{"formula": "InCdNaBr6", "sg": "No. 149", "xc": "r2SCAN+rVV10", "atomic volume [Å³/atom]": 29.6}
{"formula": "MgP4", "sg": "P21/c", "xc": "r²SCAN", "convex hull distance ΔE_hull [meV per atom]": 0.0, "crystal binding energy relative to isolated atoms [eV per atom]": 3.45, "density [g/cm^3]": 2.49, "measured": "density = 2.56 g/cm³ (CdP4 type, powder, directly measured density)"}